First-principles data

r2SCAN meta-GGA predicts that Ta$_2$PbCdO$_7$ in Imma has an energy of mixing from Pb2Ta2O7 and Cd2Ta2O7 in the Fd-3m structure of -32.08 meV/atom.